Calculated properties

1. Ga2S3 [Imm2], (010) surface, ending in GaS over S: r²SCAN theoretical gap at face 1.85 eV
2. KNaEuNbO5 [P4/nmm], (001) surface, ending in half a plane of K over O: r²SCAN theoretical gap at face 0.83 eV
3. (10-10)-oriented CaAs2O6 surface [No. 162], terminated by half a layer of CaO2 over As: r²SCAN theoretical gap at face 3.64 eV
4. (10-1)-oriented TmP5 surface [No. 11], terminated by 2 P over TmP2: r²SCAN (remark: 4f levels left out) theoretical gap at face 0.00 eV
5. (10-10)-oriented Nd3CuSnS7 surface [No. 173], terminated by half a layer of Cu over S: r²SCAN (remark: 4f levels left out) theoretical gap at face 1.69 eV
6. (110)-oriented Ag4P2S7 surface [No. 15], terminated by S over Ag and 2 S: r²SCAN theoretical gap at face 2.03 eV
7. C6H8MnO4 [C2/c], (31-1) surface, ending in H (out of HCO) over O (out of H2O), H, H (out of HC), C (out of HC), 2 H (out of H2O), C, H, CO (out of HCO) and MnHC2: r²SCAN+rVV10 theoretical gap at face 3.05 eV
8. (010)-oriented Sr4Mn3O10 surface [No. 64], terminated by O over Sr and Mn: r²SCAN+U theoretical gap at face 2.57 eV
9. AgBS2 [I-42d], (102) surface, ending in S over Ag2B2S2: r²SCAN theoretical gap at face 1.50 eV
10. (110)-oriented In2TeS2 surface [No. 109], terminated by In over half a layer of S and Te: r²SCAN+rVV10 theoretical gap at face 2.01 eV
11. (100)-oriented Cd2ZnO3 surface [No. 44], terminated by Cd2ZnO3 over Cd2ZnO3: r²SCAN theoretical gap at face 0.23 eV
12. (100)-oriented Ca2MgSi2O7 surface [No. 14], terminated by half a layer of O over Ca: r²SCAN theoretical gap at face 4.62 eV
13. Ba(AsF6)(BF4) [No. 62], (001) surface plane, terminated by half a layer of F over 2 F, As, half a layer of F and 2 F: r²SCAN theoretical gap at face 5.97 eV
14. Sr2SmSbO6 [P21/c], (010) surface, ending in O over O and SrO: r²SCAN (remark: 4f levels left out) theoretical gap at face 2.92 eV
15. (110)-oriented AgGeNbO5 surface [No. 15], terminated by O over AgGeO: r²SCAN theoretical gap at face 2.11 eV
16. (10-1)-oriented SrTeO3 surface [No. 14], terminated by O over O and O: r²SCAN theoretical gap at face 3.76 eV